Calculated properties

Calculations on ordered Sr1.5Ca0.5TcN3 (P-3m1) with r2SCAN yield a me* of 1.40 m₀.
Calculations on electron transport in AuLaBaTe2S (Cmcm) with r²SCAN + SOC (remark: The undoped crystal's own electrons and holes change the coefficient by 10 μV/K or more up to 10¹⁸ per cm³ at 900 K, and the second set's often at heavier doping and lower temperature too. Those values hang on the gap, and on giving electrons and holes the same relaxation time. r2SCAN usually makes a gap too narrow) yield a thermopower S with 1e+18 carriers/cm³ at 300 K of -431 μV K⁻¹, a thermopower S with 1e+19 carriers/cm³ at 300 K of -244 μV K⁻¹, a thermopower S with 1e+20 carriers/cm³ at 300 K of -104 μV K⁻¹ and a thermopower S with 1e+21 carriers/cm³ at 300 K of -31 μV K⁻¹.
Measurements on CdGeAs2 (I-42d) find a refractive index of 3.4 (single crystal, 298 K, zero-frequency limit, electronic part only), an electronic permittivity of 12.984 (chalcopyrite, along c) and a size of the birefringence of 0.096 (single crystal, positive uniaxial). Calculations on chalcopyrite cadmium germanium arsenide (I-42d) with r²SCAN+rVV10 shifted to the HSE06 gap yield a RI (long-wavelength limit) of 3.64, a high-frequency dielectric constant ε∞ of 13.2, a refractive index n (λ = 589 nm) of 4.68, a Δn(λ → ∞) of 0.109, an optical birefringence at 589 nm of 0.144 and an energy at which direct absorption first reaches 1 per micrometre of 0.76 eV.
Calculations on ordered Ga0.75Al0.25P0.25As0.75 (P3m1) (-1% biaxial strain in the (0001) plane) with PBEsol yield a lowest q = 0 optical phonon frequency ν_opt (minus sign if imaginary) of 48.39 cm^-1.
With r2SCAN, we obtain for SnGe8Pb3 (Pmm2) a lowest q = 0 optical phonon frequency ν_opt (minus sign if imaginary) of 10.64 cm^-1.
Calculations on Hg2CuBaF8 (P-1) with HSE06 yield a highest Cu on-site moment magnitude within atom-centered spheres of 0.80 μB.
Calculations on Hg2(BF4)F3 (C2/m) with HSE06+D3 yield a formation enthalpy of -2.06 eV per atom.
Calculations on Co2TaY (P4/mmm) with r2SCAN yield an ωp of 3.31 eV, an RMS Fermi velocity of 3.96 ×10⁵ m/s, a ρ·λ of 18.9 ×10⁻¹⁶ Ω m², a minimum unscreened plasma frequency of 1.83 eV, a maximum Drude plasma frequency of 3.83 eV and a resistivity–mean free path product along the best axis of 14.2 ×10⁻¹⁶ Ω m².